DFT results

[DFT (r2SCAN)] Al2GeS [I-42d], face: (0 0 1): proportion of the equilibrium crystal habit covered by {001} faces = 3 %
[r2SCAN+rVV10] Li2CdSnSe4 [I-42m] (remark: with most of the surface rearranged): proportion of the equilibrium crystal habit covered by {001} faces = 21 %